DFT results

Crystal	Space group	System	Functional	Result
zinc silicate-V	Imma, orthorhombic	-	r2SCAN meta-GGA	silicon electric field gradient (Vzz) 2.82 ×10²¹ V/m²; EFG asymmetry parameter η at the Si site 0.12
Ga6InP7	Imm2, orthorhombic	(001) biaxial strain, ε∥ = +2.4%, ε⊥ = 0	r2SCAN meta-GGA	frequency of the lowest Γ-point optical mode (negative values denote imaginary frequencies) 62.48 cm^-1
Pd6SnTe2	P-62m	(10-10) surface, 19.3 Å film	DFT (PBEsol)	E_surf 0.86 J m-2
scandium(III) selenide	R-3m, rhombohedral	-	r2SCAN+rVV10	basal-plane hole effective mass 0.96 m_0; hole effective mass along c 0.36 m_0